First-principles data

According to DFT (r2SCAN), a-Al2O3–ZrO2–P2O5–SrO (39.1 mol% Al2O3, 31.6 mol% ZrO2, 11.3 mol% P2O5, 18 mol% SrO) (remark: a learned potential made the glass) has a static dielectric constant of 10.600.
According to DFT (r2SCAN), Ir1 La1 Sb1 (Pnma) has a CIELAB lightness L* of 69, an a* coordinate in CIELAB color space of 2, a CIELAB b* of -5 and a C* (CIELAB color) of 6.
At the r2SCAN+rVV10 shifted to the HSE06 gap level, Cs2 Pr1 S4 Sm1 (P2/m) shows a refractive index along c* at a wavelength of 589 nm of 2.23, a real part of the refractive index for E ∥ b at 589 nm of 2.32 and a refractive index for 589 nm light polarised parallel to the a-axis of 2.33.
At the DFT (r2SCAN) level, Ac2 Li1 O6 Pd1 (P21/c) shows a density of states at the Fermi level with spin-orbit coupling of 0.64 per eV per atom.
At the r2SCAN+rVV10 level, a TiTe2 contact to ML GaSe shows a rigid work of separation of 0.270 J/m2, a sheet-to-surface distance of 3.419 Å, a contact work function of 5.027 eV and a vacuum level shift on adding the 2D layer of -0.150 eV.
At the r2SCAN+rVV10 level, Br2 C1 Lu2 (P-3m1) shows an energy above the ground-state hull of 0.0 meV atom⁻¹, a cohesive energy (E_coh) of 5.52 eV per atom and a ρ of 7.88 g/cm³.
At the DFT-PBEsol level, a neutral oxygen interstitial in Hf1 N3 Nb1 Ta1 (P3m1) (48-atom cell, from the pure elements) shows an E_f of 0.97 eV.
At the DFT (r2SCAN) level, Ni3Cu (I4/mmm) shows a Ni-3d N(EF) per eV per Ni atom of 0.91 and a Cu-3d N(EF) per eV per Cu atom of 0.24.
As measured, undoped CdS (phase not stated) has a band gap of 2.42 eV (direct, bulk). According to TM, a neutral vacancy on the sulfur sublattice (site 2 of 6) in cadmium sulfide (CdS) (P1) (36-atom cell) has a calculated widest band gap in the vicinity of the Fermi level of 1.487 eV and a calculated highest occupied to lowest unoccupied eigenvalue gap of 1.487 eV.
According to DFT (r2SCAN), Hg4 K3 Na4 (Immm) has an interband imaginary permittivity ε″ at 3 eV of 0.54 and an interband imaginary permittivity ε″ at 5 eV of 2.1.
At the DFT (r2SCAN) level, Ce2ThSi6 (P6/mmm) shows a heat of formation of -0.66 eV per atom.
According to r2SCAN+U, Cs3 F6 V1 (R-3m) has a μ0M of 0.11 T.
According to hybrid DFT (HSE06), Li1 Na1 O4 Tc1 (Cmcm) has a size of the largest magnetic moment inside any technetium atomic sphere of 0.43 μB and a size of the largest magnetic moment inside any oxygen atomic sphere of 0.10 μB.
According to r2SCAN+rVV10, distrontium cerate (Sr2CeO4) (Pbam) has a ρ of 5.57 g/cm³, a decomposition energy ΔEd (compound minus competing phases) of -32 meV atom⁻¹ and a cohesive energy (E_coh) of 6.19 eV per atom.
At the r2SCAN+rVV10 level, FrRbAt2 (R-3m) shows an electron DOS effective mass of 0.28 m₀, a Nc at 300 K of 3.7e+18 cm^-3, a CB1–CB2 separation of 1.98 eV, a hole mass of 2.3 m₀, a mdh* of 3.9 m₀ and an effective DOS Nv (T = 300 K) of 2e+20 cm^-3.
At the hybrid DFT (HSE06) level, As_i migration in polar orthorhombic hafnium oxide (Pca21) (q = -1) shows a [1 0 0] migration barrier of 0.61 eV.